Computed values

formula & space group & functional & formation enthalpy [eV/atom] \\
\hline
Bi₃PoCl₇ & No. 156 & r2SCAN+rVV10 & -1.03 \\
CuSc6Br10 & P-1 & r2SCAN+rVV10 & -1.60 \\
ordered Mg₀.₇₅Zn₀.₂₅O & No. 187 & PBEsol & -2.43 \\
WTa & No. 74 & r²SCAN & -0.11 \\
LiPo₄Te₃ & No. 71 & r2SCAN+rVV10 & -0.17 \\
VSbO₂Cl & No. 11 & r2SCAN+U & -1.60 \\
Al₃CoNiPt & No. 99 & PBEsol & -0.73 \\
C₂₂H₂₄Cl₄Cu₂N₆S₂ & No. 2 & r2SCAN+rVV10 & -0.10 \\
TaUC₂ & No. 62 & r²SCAN & -0.57 \\
BiAu₂Sb & No. 166 & r2SCAN+rVV10 & 0.01 \\
Sc2Ag2CrW3O16 & P-4m2 & PBEsol & -2.08 \\
Nb₃Se₅Cl₇ & No. 11 & r2SCAN0 & -1.26 \\